Calculated properties

ReCuO3F2 (space group P21/m, monoclinic) | r²SCAN | volume of the conventional unit cell: 181.6 Å³ | number of formula units Z: 2 | volume per atom: 12.97 Å³
Al8Ru3CoTa2Ti2 (space group Fmm2, orthorhombic) | PET-OMat-S (machine-learned potential) | unit cell volume (64 atoms): 998.5 Å³
SbOCl (space group P4/nmm, tetragonal) | SevenNet-0+D3(BJ) (machine-learned potential) (remark: doubtful: it relaxed to a cell whose proportions differ from the given one's by over 8%) | cell volume (6 atoms): 101.6 Å³ | volume per atom: 16.93 Å³
Ta3CN2 (space group Amm2, orthorhombic) | PBEsol | volume of the conventional unit cell: 137.8 Å³ | number of formula units Z: 2